Compound	Space group	Case	Functional	Deepest defect energy level (above the VBM or below the CBM, whichever is closer) [eV]	Donor transition level below the conduction band minimum [eV]	Dopant acceptor level above the VBM [eV]
S<sub>2</sub>Sb	No. 12	Sn substitutional on Sb	r2SCAN+rVV10, against HSE06's band edges	0.30	1.42	0.30